Pr$_4$N$_2$Se$_3$ (space group C2/c) | DFT (r2SCAN) | shear modulus of elasticity 33.7 GPa | elastic modulus 86.8 GPa | transverse contraction ratio 0.29 | ρ$_{calc}$ 6.16 g/cc | bulk modulus (K) 67.3 GPa | elastic anisotropy index Aᵁ 0.50